Computed values

[DFT-r2SCAN] LaRhNiZn (space group R3m, No. 160): ρ0λ within the basal plane = 10.32 10⁻¹⁶ Ω m², (ρλ)_c = 21.78 10⁻¹⁶ Ω m²
[AM05] VRuGa (space group I4mm, No. 107): ρ0λ within the basal plane = 14.23 10⁻¹⁶ Ω m², (ρλ)_c = 20.74 10⁻¹⁶ Ω m²
[DFT-PBEsol] Y3Pd2Ga (space group P4/mmm, No. 123): ρ0λ within the basal plane = 12.82 10⁻¹⁶ Ω m², (ρλ)_c = 15.64 10⁻¹⁶ Ω m², Poisson's ratio from the Hill-averaged bulk and shear moduli = 0.324, speed of sound (longitudinal, polycrystalline) = 4.317 km/s, shear sound speed (polycrystalline) = 2.203 km/s, Debye characteristic temperature from elastic data = 265.5 K
[DFT-PBEsol] WC-type MoP, (0001)-plane biaxial strain: +1.5%, cell clamped out of plane: ρ0λ within the basal plane = 12.66 10⁻¹⁶ Ω m², (ρλ)_c = 9.128 10⁻¹⁶ Ω m², elastic strain energy = 9.611 meV/atom, mean in-plane normal stress in the tension-positive convention = 6.975 GPa
[r2SCAN+rVV10] Ta2RuN (space group P-6m2, No. 187): ρ0λ within the basal plane = 6.911 10⁻¹⁶ Ω m², (ρλ)_c = 28.46 10⁻¹⁶ Ω m²
[DFT-PBEsol] LaAg2Zn (space group R-3m), on the lattice of SrAg2Zn: ρ0λ within the basal plane = 9.793 10⁻¹⁶ Ω m², (ρλ)_c = 20.33 10⁻¹⁶ Ω m²
[DFT-r2SCAN] Al (space group Fm-3m), -2.4% uniaxial strain along [111]: ρ0λ within the basal plane = 5.238 10⁻¹⁶ Ω m², (ρλ)_c = 5.817 10⁻¹⁶ Ω m²
[DFT-PBEsol] WVC2 (space group R-3m), on the lattice of WTiC2: ρ0λ within the basal plane = 5.851 10⁻¹⁶ Ω m², (ρλ)_c = 6.210 10⁻¹⁶ Ω m²
[DFT-PBEsol] Y3LiCu2 (space group P4/mmm, No. 123): ρ0λ within the basal plane = 12.18 10⁻¹⁶ Ω m², (ρλ)_c = 19.18 10⁻¹⁶ Ω m², Poisson's ratio from the Hill-averaged bulk and shear moduli = 0.259, speed of sound (longitudinal, polycrystalline) = 4.170 km/s, shear sound speed (polycrystalline) = 2.377 km/s, Debye characteristic temperature from elastic data = 282.5 K
[SG4] TaRuGe (space group P-6m2): ρ0λ within the basal plane = 13.74 10⁻¹⁶ Ω m², (ρλ)_c = 6.159 10⁻¹⁶ Ω m²
[DFT-PBEsol] YCoNiB2 (space group I-4m2, No. 119): ρ0λ within the basal plane = 12.92 10⁻¹⁶ Ω m², (ρλ)_c = 8.031 10⁻¹⁶ Ω m², Poisson's ratio from the Hill-averaged bulk and shear moduli = 0.199, speed of sound (longitudinal, polycrystalline) = 6.745 km/s, shear sound speed (polycrystalline) = 4.137 km/s, Debye characteristic temperature from elastic data = 604.6 K
[DFT-PBEsol] BaMg2Cu2 (space group I4/mmm): ρ0λ within the basal plane = 13.84 10⁻¹⁶ Ω m², (ρλ)_c = 12.65 10⁻¹⁶ Ω m², Poisson's ratio from the Hill-averaged bulk and shear moduli = 0.315, speed of sound (longitudinal, polycrystalline) = 3.786 km/s, shear sound speed (polycrystalline) = 1.968 km/s, Debye characteristic temperature from elastic data = 231.5 K
[DFT-r2SCAN] W2Al (space group P-3m1, No. 164): ρ0λ within the basal plane = 8.795 10⁻¹⁶ Ω m², (ρλ)_c = 11.74 10⁻¹⁶ Ω m²
[DFT-r2SCAN] Pt (space group Fm-3m), +0.75% biaxial strain in the (111) plane: ρ0λ within the basal plane = 3.809 10⁻¹⁶ Ω m², (ρλ)_c = 3.366 10⁻¹⁶ Ω m², elastic strain energy = 1.312 meV/atom, mean in-plane normal stress in the tension-positive convention = 1.980 GPa